Simulation summary

Calculations on LiCoPtS4 [Imma] with r²SCAN yield an electron effective mass along [010] of 0.40 m_e, an effective mass of electrons along the crystallographic c axis of 0.52 m_e and an a-axis electron effective mass of 0.53 m_e.
With r²SCAN, we obtain for Na2Nb2Se3S [P3m1] an electron eff. mass (ab plane) of 0.80 m_e and an effective mass of electrons along the crystallographic c axis of 0.45 m_e.